Simulation summary

At the r²SCAN level, LiLa2Al3 (R-3m) shows a Li-site V<sub>zz</sub> of -0.02 ×10²¹ V/m², a La-site V<sub>zz</sub> of 10.3 ×10²¹ V/m², a η of the EFG at La of 0.00, an absolute value of the nuclear quadrupole coupling constant of lanthanum of 51.5 MHz, a highest nuclear quadrupole resonance frequency of lanthanum of 11.0 MHz and an Al-site V<sub>zz</sub> of 1.90 ×10²¹ V/m².

According to r2SCAN+rVV10, C<sub>9</sub>H<sub>8</sub>BrN<sub>3</sub>O (P-1) has an O-site V<sub>zz</sub> of -18.1 ×10²¹ V/m², a η of the EFG at O of 0.27, an absolute value of the nuclear quadrupole coupling constant of oxygen of 11.2 MHz, a highest nuclear quadrupole resonance frequency of oxygen of 3.32 MHz, a Br-site V<sub>zz</sub> of 73.9 ×10²¹ V/m² and a η of the EFG at Br of 0.11.

According to r²SCAN, VFeP (Pnma) has a P-site V<sub>zz</sub> of 1.18 ×10²¹ V/m² and a η of the EFG at P of 0.13.

According to r²SCAN, the Ca-Rh-Ag compound Ca<sub>5</sub>Rh<sub>2</sub>Ag<sub>2</sub> (Cmce) has a Rh-site V<sub>zz</sub> of 0.51 ×10²¹ V/m², a η of the EFG at Rh of 0.86, an Ag-site V<sub>zz</sub> of -2.45 ×10²¹ V/m² and a η of the EFG at Ag of 0.23.

At the r²SCAN level, the francium americium tantalum oxide FrAm<sub>2</sub>Ta<sub>3</sub>O<sub>10</sub> (P4/mmm) shows a Fr-site V<sub>zz</sub> of 4.57 ×10²¹ V/m² and a η of the EFG at Fr of 0.00.

At the r²SCAN level, CrMn<sub>2</sub>GeN (P-4m2) shows a Cr-site V<sub>zz</sub> of -4.82 ×10²¹ V/m², a η of the EFG at Cr of 0.00, an absolute value of the nuclear quadrupole coupling constant of chromium of 17.5 MHz, a highest nuclear quadrupole resonance frequency of chromium of 8.74 MHz, a Mn-site V<sub>zz</sub> of -7.61 ×10²¹ V/m² and a η of the EFG at Mn of 0.33.

According to r2SCAN+rVV10, PaHBr<sub>2</sub> (R3m) has a H-site V<sub>zz</sub> of -0.47 ×10²¹ V/m², a η of the EFG at H of 0.00, an absolute value of the nuclear quadrupole coupling constant of hydrogen of 0.033 MHz and a highest nuclear quadrupole resonance frequency of hydrogen of 0.025 MHz.

According to r²SCAN, SrMg4Pd2 (P42/mnm) has a Sr-site V<sub>zz</sub> of 2.27 ×10²¹ V/m², a η of the EFG at Sr of 0.02, an absolute value of the nuclear quadrupole coupling constant of strontium of 16.8 MHz, a highest nuclear quadrupole resonance frequency of strontium of 2.79 MHz, a Mg-site V<sub>zz</sub> of 1.37 ×10²¹ V/m² and a η of the EFG at Mg of 0.45.